Simulation summary

At the r2SCAN+rVV10 level, ZnPtRuY₂ (space group Imm2, No. 44) shows a unit cell volume (10 atoms) of 199.1 Å³.
At the HSE level, SnAg₄Ge₃P₄H₁₂I₈Br₄ (space group P1, No. 1) shows a unit cell volume of 1026 Å³ and a number of atoms in the cell of 36.
At the PBE+D3(BJ) level, Mo₂S₃Se (space group P6̄m2, No. 187) shows a cell volume V of 214.1 Å³ and a number of formula units Z of 2.
At the HSE06+D3 level, YAsBr₆ (space group R3, No. 146) shows a volume of the conventional unit cell (hexagonal axes, Z = 3) of 738.7 Å³.
According to r²SCAN, AlGaCu₂S₂Se₂ (space group C2, No. 5) has a volume of the unit cell of 320.4 Å³, a number of formula units Z of 2 and a volume per atom of 20.02 Å³.
According to r²SCAN, AlTaCo₂ (space group Fm3̄m, No. 225) has a conventional cell volume of 207.7 Å³ and a number of atoms in the cell of 16.
At the OFR2 level, AgPdMg₂ (space group P4/mmm, No. 123) shows a cell volume V of 65.95 Å³, a number of formula units Z of 1 and a volume per atom of 16.49 Å³.
At the GGA-PBEsol level, TiSi2 (space group I4/mmm) shows a cell volume V (Z = 2) of 83.67 Å³.
At the Hartree-Fock level, SnHf₃O₈ (space group P4̄3m, No. 215) shows a volume of the unit cell of 131.5 Å³, a number of atoms in the cell of 12 and a volume per atom of 10.96 Å³.
According to r²SCAN, V₃Nb₂K₃O₁₄ (space group P31m, No. 157) has a unit cell volume of 307.6 Å³, a number of atoms in the cell of 22 and a volume per atom of 13.98 Å³.
At the r²SCAN level, Al₄ZnBaSi₂ (space group R3̄m, No. 166) shows a cell volume V (hexagonal axes, 24 atoms) of 517.4 Å³.
According to r2SCAN+U, WCaF₆ (space group R3̄, No. 148) has a volume of the conventional unit cell (hexagonal axes) of 397.4 Å³, a number of formula units Z of 3 and a volume per atom of 16.56 Å³.
According to mBEEF, Mg4HgO5 (space group I4/m) has a volume of the conventional unit cell of 209.4 Å³ and a number of formula units Z of 2.
According to GGA-PBEsol, LiRbCsSb (space group P2₁/m, No. 11) has a unit cell volume of 318.4 Å³ and a number of atoms in the cell of 8.
At the r2SCAN+rVV10 level, Bi₄Cu₃La₃ (space group I4̄3d, No. 220) shows a cell volume of 1007 Å³ and a number of atoms in the cell of 40.
At the GGA-PBEsol level, Zn₄CdS₂Se₃ (space group I4̄m2, No. 119) shows a conventional cell volume of 442.5 Å³ and a number of formula units Z of 2.
At the PBEsol+D3(BJ) level, LaFBr₂ (space group P6₃/mmc, No. 194) (remark: doubtful: it relaxed to a cell whose proportions differ from the given one's by over 8%) shows a cell volume V of 194.7 Å³, a number of atoms in the cell of 8 and a volume per atom of 24.33 Å³.
According to SevenNet-0 (machine-learned potential), Ga₃In₃AsP₂Sb₃ (space group Pm, No. 6) has a unit cell volume of 343.5 Å³ and a number of atoms in the cell of 12.
According to B3LYP, magnesium metaborate (MgB₂O₄) (space group I4/m, No. 87) has a volume of the unit cell (14 atoms) of 141.1 Å³ and a volume per atom of 10.08 Å³.
At the GGA-PBE level, β-magnesium arsenide (space group P3̄m1, No. 164) shows a unit cell volume (5 atoms) of 108.0 Å³ and a volume per atom of 21.59 Å³.
According to LDA, rock-salt sodium bromide (space group Fm3̄m, No. 225) has a cell volume (8 atoms) of 194.3 Å³ and a volume per atom of 24.29 Å³.
At the GGA-PBEsol level, Al₂GaBP₄ (space group Pmm2, No. 25) shows a conventional cell volume of 143.2 Å³, a number of atoms in the cell of 8 and a volume per atom of 17.89 Å³.
At the r²SCAN level, Mo₃TiSr₄O₁₂ (space group P4/mmm, No. 123) shows a cell volume V (Z = 1) of 249.4 Å³.
According to MACE-MPA-0 (machine-learned potential), Fe3Pb (space group P4mm) (remark: not the ground state; doubtful) has a unit cell volume (4 atoms) of 59.16 Å³.